Simulation summary

trigonal TiReS3Se (P3m1) | PBE+D3(BJ) | volume of the unit cell (6 atoms): 110.7 Å³
hexagonal Ti2W3N5 (P-6m2) | SCAN | volume of the unit cell (Z = 1): 99.25 Å³ | volume per atom: 9.925 Å³
monoclinic Ti2Rh3Ir3 (Pm) | r2SCAN meta-GGA | volume of the unit cell (8 atoms): 113.3 Å³ | volume per atom: 14.16 Å³
tetragonal magnesium hydride | MS2 | volume of the unit cell: 59.71 Å³ | number of formula units Z: 2 | volume per atom: 9.951 Å³
tetragonal EuMnAlIn2 (P4/mmm) | r2SCAN meta-GGA (remark: doubtful) | volume of the unit cell (Z = 1): 121.1 Å³ | volume per atom: 24.22 Å³
ilmenite-type lithium tantalate | DFT (PBEsol) | volume of the unit cell (hexagonal axes): 334.0 Å³ | number of atoms in the cell: 30
orthorhombic Y3Sc2InN6 (Cmmm) | r2SCAN meta-GGA | volume of the unit cell (Z = 2): 321.1 Å³ | volume per atom: 13.38 Å³
InGa2AlP4 (Pm) | r2SCAN meta-GGA | volume of the unit cell: 173.2 Å³ | number of formula units Z: 1
hexagonal LaAgPb (P-62m) | r2SCAN meta-GGA | volume of the unit cell: 248.6 Å³ | number of formula units Z: 3 | volume per atom: 27.62 Å³
cubic SnC7 (P-43m) | GFN1-xTB (tight binding) | volume of the unit cell (8 atoms): 60.04 Å³
rhombohedral CsTlBr2 (R-3m) | PET-OMAD-S (machine-learned potential) | volume of the unit cell (hexagonal axes, Z = 3): 483.7 Å³
cubic Lu6Al2O (Fm-3m) | SevenNet-0 (machine-learned potential) | volume of the unit cell: 824.2 Å³ | number of atoms in the cell: 36
cubic KLiO (F-43m) | SOGGA | volume of the unit cell: 191.8 Å³ | number of formula units Z: 4 | volume per atom: 15.98 Å³
tetragonal CaY3Pd12 (P4/mmm) | r2SCAN meta-GGA | volume of the unit cell: 274.7 Å³ | number of atoms in the cell: 16
Ga2AlPAs2 (I-4m2) | DFT (PBEsol) | volume of the unit cell (Z = 2): 262.6 Å³
tetragonal Pd9InSn2 (P4/mmm) | r2SCAN meta-GGA | volume of the unit cell: 193.0 Å³ | number of formula units Z: 1 | volume per atom: 16.08 Å³
rhombohedral Cd3SnSeTe3 (R3m) | DFT (PBEsol) | volume of the unit cell (hexagonal axes, 24 atoms): 639.9 Å³ | volume per atom: 26.66 Å³
TiIr (P4/mmm) | PET-OMat-S (machine-learned potential) | volume of the unit cell (Z = 1): 30.19 Å³
D022 NbAl3 (I4/mmm) | r2SCAN meta-GGA | volume of the unit cell (8 atoms): 125.7 Å³
orthorhombic BaRh2SnO6 (Cmcm) | HSE06 hybrid DFT | volume of the unit cell (40 atoms): 610.4 Å³
tetragonal Na2SrSiO4 (I-42m) | AM05 | volume of the unit cell: 212.3 Å³ | number of formula units Z: 2 | volume per atom: 13.27 Å³
trigonal Cs3RbK2BiAs (P3m1) | DFT (PBEsol) | volume of the unit cell (Z = 1): 369.5 Å³
CuInSnSe4 (Imma) | r2SCAN meta-GGA | volume of the unit cell: 678.2 Å³ | number of atoms in the cell: 28
monoclinic Ag2HgSiSeTe3 (Cm) | r2SCAN meta-GGA | volume of the unit cell: 481.2 Å³ | number of atoms in the cell: 16 | volume per atom: 30.07 Å³
monoclinic platinum silicide (C2/m) | vdW-DF-cx | volume of the unit cell (8 atoms): 130.6 Å³
vacancy-ordered double perovskite cesium tin(IV) bromide (Fm-3m) | DFT (PBEsol) | volume of the unit cell: 1262 Å³ | number of atoms in the cell: 36
orthorhombic CsRbTlCl5 (Imm2) | r2SCAN meta-GGA | volume of the unit cell (Z = 2): 570.8 Å³
LiNbO3-type zinc metastannate | MACE-MPA-0 (machine-learned potential) | volume of the unit cell (hexagonal axes): 351.2 Å³ | number of atoms in the cell: 30
Sc2Te2Se (Pbcn) | r2SCAN+rVV10 | volume of the unit cell: 549.4 Å³ | number of atoms in the cell: 20
alpha-Pd3Mg (I4/mmm) | DFT (PBEsol) | volume of the unit cell (Z = 4): 238.4 Å³
alpha-molybdic oxide | r2SCAN+rVV10 | volume of the unit cell (Z = 4): 197.8 Å³
orthorhombic Ta5Al (Cmmm) | PET-MAD-S 1.6 (machine-learned potential) | volume of the unit cell: 210.9 Å³ | number of atoms in the cell: 12 | volume per atom: 17.58 Å³